| Crystal | Space group | System | Theory | Remark | Result |
|---|---|---|---|---|---|
| Ta2MnPd9 | P4/mmm, no. 123 | - | PBEsol+DMFT | - | highest long-lived on-site d-electron moment in the paramagnetic (PM) phase 4.144 Bohr magnetons; maximum equal-time d-shell moment 4.205 Bohr magnetons |
| Co9Ni2Ir | P-62m, no. 189 | - | PBEsol+DMFT | - | highest long-lived on-site d-electron moment in the paramagnetic (PM) phase 0.858 Bohr magnetons; maximum equal-time d-shell moment 1.656 Bohr magnetons; quasiparticle mass enhancement 2.075 |
| CrRhAs | P31m, no. 157 | - | PBEsol+DMFT | not the ground state | highest long-lived on-site d-electron moment in the paramagnetic (PM) phase 3.845 Bohr magnetons; maximum equal-time d-shell moment 4.016 Bohr magnetons |
| VCd12 | Im-3, no. 204 | - | PBEsol+DMFT | - | highest long-lived on-site d-electron moment in the paramagnetic (PM) phase 3.796 Bohr magnetons; maximum equal-time d-shell moment 3.955 Bohr magnetons |
| CoNiAgCu | Pmm2 | - | PBEsol+DMFT | - | highest long-lived on-site d-electron moment in the paramagnetic (PM) phase 1.449 Bohr magnetons; maximum equal-time d-shell moment 1.790 Bohr magnetons; quasiparticle mass enhancement 4.690 |
| MnAl4 | Im-3m, no. 229 | - | PBEsol+DMFT | - | highest long-lived on-site d-electron moment in the paramagnetic (PM) phase 0.614 Bohr magnetons; maximum equal-time d-shell moment 1.968 Bohr magnetons; quasiparticle mass enhancement 1.485 |
| MnIrPtGa | I-4m2, no. 119 | - | PBEsol+DMFT | - | highest long-lived on-site d-electron moment in the paramagnetic (PM) phase 3.643 Bohr magnetons; maximum equal-time d-shell moment 3.795 Bohr magnetons |
| Fe4CoIr7 | Cmmm, no. 65 | - | PBEsol+DMFT | not the ground state | highest long-lived on-site d-electron moment in the paramagnetic (PM) phase 1.194 Bohr magnetons; maximum equal-time d-shell moment 2.155 Bohr magnetons; quasiparticle mass enhancement 1.900 |
| VPdSb | F-43m, no. 216 | at 2.5 GPa | PBEsol+DMFT | - | highest long-lived on-site d-electron moment in the paramagnetic (PM) phase 2.554 Bohr magnetons; maximum equal-time d-shell moment 2.946 Bohr magnetons |